crystal & space group & functional & result \\
\hline
TiMo7 & C2/m & LDA & cell volume V (Z = 2) 240.5 Å³ \\
TaV3Co2 & Fmm2 & r2SCAN & cell volume 315.8 Å³; number of formula units Z 4 \\
Zn2Al2O5 & P2_1 & r2SCAN & volume of the conventional unit cell (Z = 2) 221.2 Å³; volume per atom 12.29 Å³ \\
Mg6ZrSc7 & Amm2 & SOGGA11 & volume of the unit cell 707.6 Å³; number of atoms in the cell 28 \\
AlPO4 & P-1 & r2SCAN & cell volume (Z = 2) 145.3 Å³ \\
IF3 & Cmc2_1 & rev-vdW-DF2 & conventional cell volume 276.7 Å³; number of formula units Z 4 \\
La2TlTe & Cmcm & HSE06 & conventional cell volume (Z = 4) 536.1 Å³; volume per atom 33.51 Å³ \\
PtGa & P6_3/mmc & r2SCAN & unit cell volume 67.48 Å³; number of formula units Z 2 \\